Computed values

Formula	Symmetry	System	Theory	Remark	Result
orthorhombic Ga₂Se₃	-	-	HSE06+SOC	-	intrinsic thermopower at 900 K -554 μV/K
AgPt3Cu2Al2	Fmmm	-	EAM (force field)	doubtful: it relaxed to a cell whose proportions differ from the given one's by over 8%	vt (polycrystal) 2.142 km s⁻¹; Debye temperature (elastic) 296.0 K
Fe₃F₈·2H₂O	P1̄	-	r2SCAN+U and HSE06	-	highest longitudinal-optic (LO) polar mode frequency 3674 cm-1
MgCd2S3	Cmc21	(310) surface, ending in MgCd2S3 over MgCd2S3	r²SCAN	-	specific surface energy 0.50 J/m^2
TaLuC₂	R3̄m	-	r²SCAN	-	ΔHf -0.81 eV/atom
TiO₂-B	-	holes	r2SCAN+SOC	The holes are so heavy that they may hop rather than move in bands, which the calculation assumes	largest ratio of power factor to scattering time at 300 K 16 ×10¹⁰ W/(m K² s); largest ratio of power factor to scattering time at 600 K 25 ×10¹⁰ W/(m K² s); largest ratio of power factor to scattering time at 900 K 26 ×10¹⁰ W/(m K² s)
CrGaSe₃	P2₁/m	-	HSE	-	computed bandgap 1.53 eV
CoNi2Si6	P-3m1	-	SCAN	-	computed bandgap 0.00 eV